Formula & Symmetry & Theory & Remark & Result \\
\hline
KHO & P21 & PBEsol & - & volume of the conventional unit cell 79.14 Å³; number of atoms in the cell 6 \\
Na$_3$GaCr$_2$O$_6$ & C2/m & r²SCAN+U & - & volume of the conventional unit cell (Z = 2) 244.6 Å³ \\
Nb$_4$Co$_4$Si$_3$Ge & P$\bar{4}$3m & HSE06 & - & volume of the conventional unit cell (12 atoms) 173.6 Å³ \\
W2Si & Fddd & r²SCAN-L & - & volume of the conventional unit cell 696.5 Å³; number of formula units Z 16; volume per atom 14.51 Å³ \\
Ti2SnP & P63/mmc & r²SCAN-L & - & volume of the conventional unit cell 144.9 Å³; number of atoms in the cell 8 \\
TlGeAsO$_6$ & P2/m & r²SCAN+rVV10 & - & volume of the conventional unit cell (18 atoms) 197.8 Å³ \\
KSrF$_3$ & Pnma & r2SCAN & - & volume of the conventional unit cell (20 atoms) 377.4 Å³ \\
PtCu$_2$Al & P$\bar{3}$m1 & RPBE & - & volume of the conventional unit cell (Z = 1) 56.93 Å³ \\
TiNBr & R-3m & LDA & - & volume of the conventional unit cell (hexagonal axes) 277.0 Å³; number of formula units Z 6; volume per atom 15.39 Å³ \\
Ba2SnTiO6 & P4/mmm & MACE-MPA-0 (machine-learned potential) & - & volume of the conventional unit cell 138.4 Å³; number of atoms in the cell 10; volume per atom 13.84 Å³ \\
Hf$_3$ZrRe$_8$ & P3m1 & PET-MAD-S 1.6 (machine-learned potential) & - & volume of the conventional unit cell 205.3 Å³; number of formula units Z 1 \\
La$_2$TiIr$_4$Ge$_3$ & P$\bar{4}$m2 & r2SCAN & - & volume of the conventional unit cell (10 atoms) 188.1 Å³ \\
Ba$_3$AuI$_2$ & C2/m & r²SCAN+rVV10 & - & volume of the conventional unit cell (Z = 4) 1010 Å³ \\
Zr$_6$NiIn$_2$ & P$\bar{6}$2m & HSE06 & - & volume of the conventional unit cell (Z = 1) 194.0 Å³ \\
Ti$_6$Sn$_2$O & Fm$\bar{3}$m & HSE06 & - & volume of the conventional unit cell 569.9 Å³; number of formula units Z 4 \\
Ni$_2$TaPO$_7$ & Cm & HSE06 & not the ground state & volume of the conventional unit cell (22 atoms) 263.0 Å³; volume per atom 11.95 Å³ \\
Ba$_3$Sr$_3$S$_2$Se$_4$ & Cm & r2SCAN & - & volume of the conventional unit cell 783.7 Å³; number of atoms in the cell 24 \\
K$_2$NaAlH$_6$ & Fm$\bar{3}$m & r²SCANh & - & volume of the conventional unit cell (40 atoms) 518.4 Å³; volume per atom 12.96 Å³ \\
HfZrTi$_2$As$_2$ & Cmcm & SCAN+rVV10 & - & volume of the conventional unit cell 412.9 Å³; number of formula units Z 4 \\
ScZrCo & Fmmm & r2SCAN & - & volume of the conventional unit cell 450.2 Å³; number of atoms in the cell 24; volume per atom 18.76 Å³ \\
KLaZr$_2$O$_6$ & Pmm2 & r2SCAN & - & volume of the conventional unit cell 142.3 Å³; number of formula units Z 1 \\
Hf2WAg & P4/mmm & r2SCAN & - & volume of the conventional unit cell 76.34 Å³; number of formula units Z 1; volume per atom 19.09 Å³ \\
BiSbTe$_2$Br$_2$ & Pm & LDA & - & volume of the conventional unit cell 199.2 Å³; number of formula units Z 1 \\
wurtzite AlAs & - & RPBE+D3 & - & volume of the conventional unit cell (4 atoms) 92.73 Å³ \\